r²SCAN+rVV10 gives SnAuPSe$_3$ (P$\bar{1}$) a bandgap pressure coefficient α$_P$ of -182 meV/GPa, a calculated band gap volume deformation potential of 3.16 eV, a calculated rate of change of the minimum vertical gap with the natural logarithm of volume of 2.07 eV and an incompressibility K of 17.4 GPa.

r²SCAN predicts that the 193Ir Mössbauer spectrum of La2IrIn (P4/mmm) has a δ$_{IS}$ (Ir, rel. to Ir metal) of 2.31 mm/s.

r²SCAN gives AgLaBaO$_3$ (P2$_1$/m) (T = 300 K) a lattice thermal conductivity along the a axis within a single 100 nm grain of 1.5 W/m-K, a grain-interior phonon thermal conductivity parallel to b at 100 nm grain size of 2.0 W/m-K and an intragrain lattice thermal conductivity along c for a grain size of 100 nm of 1.8 W/m-K.

LDA gives GaAlSb2 (Pmn21) a formation enthalpy of -0.16 eV atom⁻¹.

r²SCAN predicts that HgCdS$_4$C$_4$N$_4$ (I$\bar{4}$) has a mean force-constant self-term for Hg of 69 N/m, a mean force-constant self-term for Cd of 132 N/m, a mean force-constant self-term for C of 773 N/m, a mean force-constant self-term for N of 643 N/m and a mean force-constant self-term for S of 220 N/m.

r²SCAN+rVV10 predicts that Ga$_2$SeS$_2$ (I4$_1$md) has a B/G of 1.45, a P-wave velocity V$_P$ of 4.06 km s⁻¹, a speed of sound (transverse waves) of 2.44 km s⁻¹, a mean sound speed of 2.70 km s⁻¹, a θ$_{Debye}$ of 277 K and an amorphous limit of the lattice thermal conductivity of 0.59 W/m-K.

r²SCAN+rVV10 gives NdBi3 (I4/mmm) a V/N of 30.4 Å^3/atom.

r²SCAN+rVV10 predicts that C$_{16}$H$_{12}$Cl$_2$CoN$_8$ (P$\bar{1}$) has a number of 3d electrons per cobalt atom in filled states of 7.2, a DOS-weighted average of E − E$_{VBM}$ over occupied Co 3d states of -2.01 eV, a number of 2p electrons per carbon atom in filled states of 2.4, a DOS-weighted average of E − E$_{VBM}$ over occupied C 2p states of -5.82 eV, a number of 2p electrons per nitrogen atom in filled states of 3.4 and a DOS-weighted average of E − E$_{VBM}$ over occupied N 2p states of -4.52 eV.

HSE06 predicts that a (11$\bar{2}$0)-oriented PdSrTe surface (P$\bar{6}$m2) (9.2 Å slab) has a conduction band minimum below the vacuum level of 2.86 eV.

HSE06 gives antisite Ta on the Li sublattice in TaLi$_7$O$_6$ (R3) (on the 3a site, fractional coordinates 0, 0, 0) a (0/+) CTL above the VBM of 4.90 eV, a (0/+) CTL below the CBM of 1.20 eV, a (−/0) CTL above the VBM of 5.08 eV, a (−/0) CTL below the CBM of 1.02 eV, a (2−/−) CTL above the VBM of 5.87 eV and a (2−/−) CTL below the CBM of 0.23 eV.

HSE06 predicts that a neutral Se-on-Te antisite (site 1 of 3) in W3MoSe2Te6 (P-6m2) (36-atom cell, from the pure elements) (remark: doubtful: it includes the strain energy of another functional's geometry) has a defect formation energy of -0.74 eV.

r²SCAN+D3(BJ) predicts that GaBi$_2$O$_4$F (C2/m) has a wavenumber of the lowest-lying optical phonon at the Brillouin zone centre (negative if imaginary) of 43.71 cm-1, a mean high-frequency relative permittivity of 5.476 and a n$_{avg}$ (long-wavelength limit, mean over directions) of 2.340.

r²SCAN gives the amorphous HfO$_2$/Pt$_3$Ta interface (remark: a learned potential made the glass) a work function Φ of the detached electrode of 4.73 eV and an unrelaxed W$_{ad}$ of 2.14 J/m^2.

r²SCAN predicts that IrCoHf$_2$ (Fm$\bar{3}$m) has a V/N of 16.8 Å^3/atom.

r²SCAN predicts that GaRuCoHf (F$\bar{4}$3m) has a solar absorptance α$_s$ (opaque) of 48 %, a daylight transmittance of a 10 nm film of 26 % and a mean imaginary dielectric constant ε₂ due to interband transitions at wavelengths of 800 to 2500 nm of 29.

the study of adsorption in HSE06+D4 (starting from r²SCAN's structures) predicts that a (10$\bar{1}$)-oriented TaZr$_5$C$_6$ surface (C2/m) has an adsorption energy ΔE_H calculated with HSE06+D4 of -0.54 eV, an adsorption energy E$_{ads}$ of OH calculated using HSE06 with the D4 dispersion correction of -0.18 eV and a hydrogen adsorption energy minus OH adsorption energy from HSE06 with the D4 dispersion correction of -0.37 eV.

r²SCAN+rVV10 predicts that Na3AgNp2Te6 (C2/m) has an effective mass of electrons of 21.00 mₑ.

r²SCAN gives Rh2AlSi (Cmcm) an unscreened free-electron (Drude) plasma energy of 4.94 eV, an unscreened plasma energy (minimum over polarisation directions) of 3.69 eV, an energy of the lowest plasmon mode of 21.89 eV, a solar absorptance α$_s$ (opaque) of 48 %, a daylight transmittance of a 10 nm film of 34 % and a spectral width of the indefinite-permittivity range of 0.00 eV.

r²SCAN predicts that Rh$_2$LaGeSi (I4mm) has a reflectance at 450 nm of 44 %, a reflectance at 550 nm of 42 %, a reflectance at 633 nm of 48 % and a reflectance at 650 nm of 48 %.

r²SCAN+rVV10 with HSE06 band edges predicts that a Co dopant on a Sr site in Sr$_4$SeS$_3$ (C2/m) (on the 4i (0.37, 0, 0.13) site) (remark: further charges may be stable) has a zero-phonon line for hole capture in charge state -1 of 2.00 eV, a structural relaxation energy after a defect of charge -1 captures a hole of 0.53 eV, an average phonon energy for hole capture in charge state -1 of 23 meV, a classical nonradiative hole-trapping barrier (defect charge -1 before capture) of 1.01 eV, a photoluminescence peak energy for radiative recombination of a valence-band hole with the defect in charge state -1 of 1.47 eV and a full width at half maximum of the emission band at 300 K for hole capture at charge -1 of 0.40 eV.

r²SCAN gives Zn$_3$IrCa$_2$ (R$\bar{3}$m) a density of states at the Fermi level of 0.58 per eV per atom.

rev-vdW-DF2 gives Lu$_2$CCl$_2$ (R$\bar{3}$m) (3 GPa) a V/N of 18.9 Å^3/atom.

r²SCAN predicts that Mn$_2$MgNa$_2$P$_2$F$_2$ (I4/mmm) has a largest site-resolved magnetic moment of 3.70 Bohr magnetons, a saturation magnetic polarisation J$_s$ of 0.00 T and an energy gain of the FM state over the most stable alternative spin configuration of -581 meV per magnetic atom.

r²SCAN gives a neutral Zr vacancy in Heusler Pd2ZrAl (Fm-3m) (Zr-rich) a defect formation energy of 1.96 eV.